r2SCAN gives NaO2PPtS2 in Ima2, no. 46 a unit-cell volume of 624.6 Å³ and a number of formula units Z of 4.
PBEsol gives RhSn in Pnma a unit cell volume (Z = 4) of 146.6 Å³.
LDA gives thorium nitride bromide in P4/nmm, no. 129 (remark: doubtful: it relaxed to a cell whose proportions differ from the given one's by over 8%) a unit cell volume (6 atoms) of 119.5 Å³.
SevenNet-0 (machine-learned potential) gives FeNi2Pt in I-4m2, no. 119 a unit cell volume (8 atoms) of 99.94 Å³.
PBEsol predicts that N7Sc7Sn in P4/mmm, no. 123 has a unit cell volume (Z = 1) of 183.3 Å³.
MACE-MPA-0 (machine-learned potential) gives rock-salt zirconium monocarbide a unit cell volume (Z = 4) of 105.8 Å³ and a volume per atom of 13.22 Å³.
PET-MAD-S 1.6 (machine-learned potential) gives RbAgF5 in C2/m a cell volume V of 222.7 Å³ and a number of formula units Z of 2.
r2SCAN predicts that O6ScY3 in R-3, no. 148 has a cell volume (hexagonal axes) of 846.0 Å³ and a number of atoms in the cell of 60.
r2SCAN gives GeHgNa2O4 in I-4, no. 82 a cell volume of 237.1 Å³ and a number of atoms in the cell of 16.
r2SCAN predicts that Ca2O6PdTi in P2_1/m, no. 11 has a unit-cell volume of 450.8 Å³ and a number of atoms in the cell of 40.
MACE-MPA-0 (machine-learned potential) predicts that AuO2Y2 in I4/mmm, no. 139 has a conventional cell volume (Z = 2) of 185.7 Å³.
MACE-MPA-0 (machine-learned potential) predicts that AlB3Ga2N3P3 in P31m, no. 157 has a unit-cell volume (12 atoms) of 144.8 Å³ and a volume per atom of 12.07 Å³.